First-principles data

[r²SCAN with HSE06 band edges] strontium bismuth tantalum oxide (Aea2), O monovacancy (V_{O}), at (0, 0, 0.49) on Wyckoff site 4a, growth optimized to form this defect (remark: further charges may be stable; By its imaginary polar vibration the perfect crystal would distort at 0 K, and these numbers are for the undistorted form): E_form (EF at midgap) = -0.33 eV
[r²SCAN+rVV10] InMg2SbN4 (Pmn21), (120) face: surface formation energy = 1.59 J m⁻²
[r²SCAN+U+rVV10] RbGe2VCl8 (P-1): enthalpy of formation = -1.31 eV atom⁻¹
[DFT (r2SCAN)] Si3Ge4 (C2/m), at 2 GPa: average volume per atom = 21.0 Å3/atom
[DFT (LDA)] LaIn2Ge2 (P-3m1): enthalpy of formation = -0.37 eV atom⁻¹
[DFT-PBEsol] Cs2TeCl4Br2 (I4/mmm): theoretical bandgap energy = 2.16 eV
[B3LYP] Ca4AsSeSCl (I-4m2), ε_[100] = -0.5%, uniaxial: theoretical Eg^dir = 2.657 eV
[DFT (r2SCAN)] tetragonal silicon(IV) sulfide, +1.6% biaxial strain parallel to (110): lowest ω_opt(Γ) (< 0 if imaginary) = 119.2 cm-1, κl,avg (300 K) = 14.66 W m-1 K-1, lattice contribution to the thermal conductivity normal to the c axis at 300 K = 13.02 W m-1 K-1, phonon thermal conductivity along the c-axis at 300 K = 17.93 W m-1 K-1, average κL at 300 K (isotopically pure) = 14.92 W m-1 K-1
[DFT (r2SCAN)] ZnAgAu2 (P4/mmm): phonon-induced electrical resistivity parallel to the basal plane at 300 K = 5.028 uOhm cm, phonon contribution to the c-axis resistivity at 300 K = 6.253 uOhm cm, total EPC strength λ = 0.339, electronic mean free path ℓ at 300 K = 17.82 nm
[PET-OMAD-S (machine-learned potential)] Sn3Ge4C (P3m1): lowest ω_opt(Γ) (< 0 if imaginary) = 27.06 cm-1
[DD-RSH-CAM with spin-orbit coupling] stannite-type ZnCu2SiTe4: theoretical bandgap energy = 0.96 eV; vs experiment: band gap = 1.47 eV (tetragonal)
[DFT-PBEsol] RuCo3Mo4W2 (Amm2) (remark: doubtful): average volume per atom = 13.8 Å3/atom